{"compound": "CrMn₂Fe₅", "space_group": "I4/mmm", "method": "r2SCAN", "reflectance dip wavelength [nm]": 450, "reflectance at the dip minimum [%]": 50}
{"compound": "MoNiRu₂", "space_group": "P4/mmm", "method": "r2SCAN", "reflectance dip wavelength [nm]": 510, "reflectance at the dip minimum [%]": 69}
{"compound": "Fe₂AlSi", "space_group": "P4/mmm", "method": "r2SCAN", "reflectance dip wavelength [nm]": 420, "reflectance at the dip minimum [%]": 40}
{"compound": "MgCrB₄", "space_group": "I-4m2", "method": "r2SCAN", "reflectance dip wavelength [nm]": 390, "reflectance at the dip minimum [%]": 38}
{"compound": "ScPtGa", "space_group": "Pnma", "method": "r2SCAN", "reflectance dip wavelength [nm]": 400, "reflectance at the dip minimum [%]": 43}
{"compound": "Zr₅CuAl₂", "space_group": "Pbam", "method": "r2SCAN", "reflectance dip wavelength [nm]": 410, "reflectance at the dip minimum [%]": 49}
{"compound": "ordered InSb₀.₇₅As₀.₂₅", "space_group": "P-43m", "method": "r2SCAN+rVV10", "reflectance dip wavelength [nm]": 490, "reflectance at the dip minimum [%]": 38}
{"compound": "tetragonal SrNbO₃", "method": "r2SCAN", "reflectance dip wavelength [nm]": 500, "reflectance at the dip minimum [%]": 0.0}
{"compound": "CaIrN", "space_group": "P4₂/mmc", "method": "r2SCAN", "reflectance dip wavelength [nm]": 550, "reflectance at the dip minimum [%]": 35}
{"compound": "SrCaInGa", "space_group": "F-43m", "method": "r2SCAN", "reflectance dip wavelength [nm]": 520, "reflectance at the dip minimum [%]": 48}
{"compound": "Sr₂Pd₃CuSb₄", "space_group": "P-4m2", "method": "r2SCAN", "reflectance dip wavelength [nm]": 500, "reflectance at the dip minimum [%]": 24}
{"compound": "NiZn₃", "space_group": "P6₃/mmc", "method": "r2SCAN", "reflectance dip wavelength [nm]": 540, "reflectance at the dip minimum [%]": 35}
{"compound": "NbNiPt₅", "space_group": "P4/mmm", "method": "r2SCAN", "reflectance dip wavelength [nm]": 690, "reflectance at the dip minimum [%]": 53}
{"compound": "NiAlON", "space_group": "P4/nmm", "method": "r2SCAN", "reflectance dip wavelength [nm]": 430, "reflectance at the dip minimum [%]": 26}
{"compound": "LiRh₂Ge", "space_group": "Fm-3m", "method": "r2SCAN", "reflectance dip wavelength [nm]": 410, "reflectance at the dip minimum [%]": 40}
{"compound": "AgGa₂", "space_group": "P4/mmm", "method": "r2SCAN", "reflectance dip wavelength [nm]": 640, "reflectance at the dip minimum [%]": 67}
{"compound": "palladium monosilicide", "space_group": "P4/nmm", "method": "r2SCAN", "reflectance dip wavelength [nm]": 570, "reflectance at the dip minimum [%]": 45}
{"compound": "ScIrH3", "space_group": "Cmcm", "method": "r2SCAN", "reflectance dip wavelength [nm]": 540, "reflectance at the dip minimum [%]": 34}
{"compound": "CdIn₄Sb₄S", "space_group": "R3m", "method": "r2SCAN+rVV10", "reflectance dip wavelength [nm]": 450, "reflectance at the dip minimum [%]": 36}
{"compound": "Y₃PtGa₃Sn₂", "space_group": "P-62m", "method": "r2SCAN", "reflectance dip wavelength [nm]": 400, "reflectance at the dip minimum [%]": 50}
{"compound": "SrPdAsO₆", "space_group": "P312", "method": "r2SCAN", "reflectance dip wavelength [nm]": 740, "reflectance at the dip minimum [%]": 9}
{"compound": "Fe₃Rh₂", "space_group": "P4/mmm", "method": "r2SCAN", "reflectance dip wavelength [nm]": 750, "reflectance at the dip minimum [%]": 52}
{"compound": "Ho₃Cu₄Si₄", "space_group": "Immm", "method": "r2SCAN", "reflectance dip wavelength [nm]": 540, "reflectance at the dip minimum [%]": 45}
{"compound": "Mg₂Pd₆H", "space_group": "Fm-3m", "method": "r2SCAN", "reflectance dip wavelength [nm]": 610, "reflectance at the dip minimum [%]": 50}
{"compound": "Zr₃Rh₂PdZn₃", "space_group": "P-62m", "method": "r2SCAN", "reflectance dip wavelength [nm]": 610, "reflectance at the dip minimum [%]": 52}
{"compound": "BaCaSn", "space_group": "P-62m", "method": "r2SCAN", "reflectance dip wavelength [nm]": 420, "reflectance at the dip minimum [%]": 38}
{"compound": "Ti₂Ir₂Au", "space_group": "P4/mbm", "method": "r2SCAN", "reflectance dip wavelength [nm]": 460, "reflectance at the dip minimum [%]": 50}
{"compound": "ErPtSn", "space_group": "P-62m", "method": "r2SCAN", "reflectance dip wavelength [nm]": 450, "reflectance at the dip minimum [%]": 40}
{"compound": "Ti₆In₂CO", "space_group": "Fm-3m", "method": "r2SCAN", "reflectance dip wavelength [nm]": 700, "reflectance at the dip minimum [%]": 46}
{"compound": "Sc₂HfTi₃N₆", "space_group": "C2/m", "method": "r2SCAN", "reflectance dip wavelength [nm]": 440, "reflectance at the dip minimum [%]": 15}
{"compound": "La₃Pt₂B₂N₃", "space_group": "I4/mmm", "method": "r2SCAN", "reflectance dip wavelength [nm]": 560, "reflectance at the dip minimum [%]": 26}
{"compound": "Mg₃ZnAl₃Ge₂", "space_group": "P-62m", "method": "r2SCAN", "reflectance dip wavelength [nm]": 610, "reflectance at the dip minimum [%]": 59}